Fe3 Ni2 O24 P6 Te1 in R3, No. 146 by r2SCAN+U and HSE06 -> ion-clamped dielectric constant 3.44, ε$_{0}$ − ε$_{∞}$ 6.10, refractive index 1.85, birefringence Δn 0.023, normal-incidence reflectance below the band gap 0.090, clamped-ion polarisability 46.7 Å³ per formula unit
Ca1 Pt1 Si1 in P2$_{1}$3, No. 198 by DFT (r2SCAN) -> average volume per atom 21.3 Å^3/atom
Ge2 Ni3 Pt1 in P4mm, No. 99 by DFT (PBEsol) -> D(E) averaged from about 0.4 eV below to about 0.4 eV above E$_{F}$ 0.285 states/eV per atom
YCoB5O10 in P21/c by r2SCAN+U -> hull distance 0.0 meV/atom, density 3.96 g/cm³
Ag2 Be1 Ge1 Se4 in I$\bar{4}$, No. 82 by r2SCAN + spin-orbit coupling (remark: The undoped crystal's own electrons and holes change the coefficient by 10 μV/K or more up to 10¹⁸ per cm³ at 900 K, and the second set's often at heavier doping and lower temperature too. Those values hang on the gap, and on giving electrons and holes the same relaxation time. r2SCAN usually makes a gap too narrow. HSE06 gives these bands a gap of 1.63 eV) -> intrinsic Seebeck coefficient at 600 K with DOS scattering -894 uV/K, intrinsic Seebeck coefficient at 900 K with DOS scattering -580 uV/K
Bi4 Cs6 O9 in P$\bar{1}$, No. 2 by DFT (r2SCAN) -> Bader volume averaged over Cs sites 35.6 Å3, Bader volume averaged over Bi sites 27.5 Å3, Bader volume averaged over O sites 18.2 Å3
As5 Co5 Ta4 in I$\bar{4}$, No. 82, Co-site vacancy, Wyckoff position 8g (0.11, 0.71, 0.49), chemical potential limit giving the lowest defect formation energy by r2SCAN with HSE06 band edges -> energy of formation for net charge +1 with the electron chemical potential at the VBM -0.05 eV, energy of formation for net charge 0 with the electron chemical potential at the VBM 1.44 eV, energy of formation for net charge -1 with the electron chemical potential at the VBM 3.10 eV
aluminium arsenide, Si at the Al position paired with an Al-site vacancy by hybrid DFT (HSE06) (remark: Si_Al–v_Al can rearrange into a lower defect; v_Al can rearrange into a lower defect) -> pair binding energy (energy cost of separating the pair) for Si$_\text{Al}$[+1] + V$_\text{Al}$[0] -> (Si$_\text{Al}$-V$_\text{Al}$)[+1] 0.15 eV, pair binding energy (energy cost of separating the pair) for Si$_\text{Al}$[+1] + V$_\text{Al}$[-1] -> (Si$_\text{Al}$-V$_\text{Al}$)[0] 0.58 eV, pair binding energy (energy cost of separating the pair) for Si$_\text{Al}$[+1] + V$_\text{Al}$[-2] -> (Si$_\text{Al}$-V$_\text{Al}$)[-1] 0.85 eV, pair binding energy (energy cost of separating the pair) for Si$_\text{Al}$[+1] + V$_\text{Al}$[-3] -> (Si$_\text{Al}$-V$_\text{Al}$)[-2] 1.12 eV
K3NaBi2 in P-3m1 by optB86b-vdW -> average volume per atom 43.0 Å^3/atom
Ag3 Au1 Cs6 I2 in C2, No. 5 by DFT (PBEsol) -> average volume per atom 52.1 Å^3/atom
As2 Fe3 Ga1 in R$\bar{3}$m, No. 166 by DFT (r2SCAN) -> average volume per atom 14.9 Å^3/atom
Fe1 O6 Te1 Tl1 in P$\bar{3}$1c, No. 163 by r2SCAN+U shifted to the HSE06 gap -> long-wavelength limit of the optical refractive index n$_{∞}$ 2.19, ion-clamped dielectric constant 4.79, optical constant n at 589 nm 2.31, Δn(λ → ∞) 0.067, birefringence at 589 nm 0.064, direct absorption edge (α = 1 μm⁻¹) 2.68 eV
Cu1 F5 Ni1 in P$\bar{1}$, No. 2 by hybrid DFT (HSE06) -> calculated bandgap 0.72 eV
LaMg2Au4Zn in R-3m by DFT (r2SCAN) -> 5d orbital population per La atom (occupied states) 2.3, DOS-weighted average of E − E$_{F}$ over occupied La 5d states -2.30 eV, 4f orbital population per La atom (occupied states) 0.2, DOS-weighted average of E − E$_{F}$ over occupied La 4f states -2.24 eV, 5d orbital population per Au atom (occupied states) 9.7, DOS-weighted average of E − E$_{F}$ over occupied Au 5d states -4.97 eV
BaAuAlGe2 in I4mm by DFT (r2SCAN) -> calculated E$_{g}$ (with SOC) 0.00 eV
Fe1 Ge2 O9 Sr3 in P$\bar{3}$m1, No. 164 by hybrid DFT (HSE06) -> calculated spin-resolved band gap (one channel) 3.04 eV
Ir1 Mg1 Ru1 Sn1 in F$\bar{4}$3m, No. 216 by DFT (r2SCAN) -> calculated bandgap 0.00 eV
Sr2ZnSbP in P21/m by r2SCAN + spin-orbit coupling (remark: The undoped crystal's own electrons and holes change the coefficient by 10 μV/K or more up to 10¹⁸ per cm³ at 900 K, and the second set's often at heavier doping and lower temperature too. Those values hang on the gap, and on giving electrons and holes the same relaxation time. r2SCAN usually makes a gap too narrow. HSE06 gives these bands a gap of 0.97 eV) -> σ/τ at zero doping and T = 600 K 0.011 ×10¹⁸ per Ω m s, σ/τ at zero doping and T = 900 K 0.17 ×10¹⁸ per Ω m s
tin replacing silicon at the interface of C54 TiSi$_{2}$(311) on Si(111), 1.3 × 10¹⁴ atoms per square centimeter by hybrid DFT (HSE06) (remark: an idealized interface; the same calculation in r2SCAN failed its lab check) -> n-type Schottky barrier Φ$_{Bn}$ 0.38 eV, φ$_{B}$,p 0.77 eV
Ge1 In1 Mo1 O6 in P4$_{2}$nm, No. 102 by r2SCAN+U shifted to the HSE06 gap -> ordinary refractive index at 589 nm 2.44, refractive index for 589 nm light polarised parallel to the c-axis 2.50
Mg4HfAg5 in P4/mmm, (101) surface, 12.5 Å film by hybrid DFT (HSE06) -> work function 3.83 eV
cubic strontium zirconium oxide in Pm$\bar{3}$m, No. 221, electrons as charge carriers by HSE06 + spin-orbit coupling -> thermoelectric power (TEP) at 900 K with doping of 1e+18 per cubic centimetre -684 uV/K, thermoelectric power (TEP) at 900 K with doping of 1e+19 per cubic centimetre -486 uV/K, thermoelectric power (TEP) at 900 K with doping of 1e+20 per cubic centimetre -291 uV/K, thermoelectric power (TEP) at 900 K with doping of 1e+21 per cubic centimetre -125 uV/K
Cd1 Ni5 in P4/mmm, No. 123 by DFT (PBEsol) -> lowest optical phonon frequency at Γ (imaginary shown as negative) 94.10 1/cm
NbW3Se6Te2 in P-6m2, -1.6% uniaxial strain along [1-100] by r2SCAN+D3(BJ) -> D(E) averaged from about 0.4 eV below to about 0.4 eV above E$_{F}$ 0.243 states/eV per atom, strain energy 0.732 meV/atom, uniaxial tensile stress (negative in compression) -1.380 GPa
Mo1 Nb1 Sn4 in P6$_{2}$22, No. 180, NM calculation by DFT (r2SCAN) -> density 8.49 g/cm³, crystal binding energy relative to isolated atoms 4.18 eV atom⁻¹, electronic DOS g(E$_{F}$) 0.674 per eV per atom
F8 Pu2 Ti1 in C2/m, No. 12 by hybrid DFT (HSE06) -> calculated bandgap 0.46 eV
LuTiF6 in Immm by r2SCAN+U -> minimum titanium–fluorine bond distance d$_{min}$ 1.97 Å, minimum lutetium–fluorine bond distance d$_{min}$ 2.12 Å
rhombohedral Bi$_{2}$Te$_{3}$(0001)/tetragonal SnO(001) junction by r2SCAN+rVV10 -> ideal work of separation 0.27 J m⁻², d$_{min}$ (film–substrate) 3.89 Å
TaPd8 in I4/mmm by SevenNet-0 (machine-learned potential) -> Hill shear modulus 40.61 GPa, aggregate Young's modulus Y (VRH) 112.6 GPa, elastic modulus C$_{11}$ 234.9 GPa, elastic modulus C$_{12}$ 123.9 GPa, elastic modulus C$_{13}$ 147.5 GPa, elastic modulus C$_{33}$ 182.7 GPa
Co1 Cu2 Ni3 in P$\bar{3}$m1, No. 164 by EAM (force field) -> bulk modulus K 156 GPa
amorphous Ge$_{0.3}$Sb$_{0.21}$Se$_{0.26}$S$_{0.23}$ by r2SCAN+rVV10 (remark: a learned potential made the glass) -> mean Born effective charge of germanium 2.13 e, mean Born effective charge of sulfur -2.18 e, mean Born effective charge of antimony 1.72 e, mean Born effective charge of selenium -1.96 e
Mo2 Nb1 W1 in P4/mmm, No. 123 by HISS -> D(E) averaged from about 0.4 eV below to about 0.4 eV above E$_{F}$ 0.372 states/eV per atom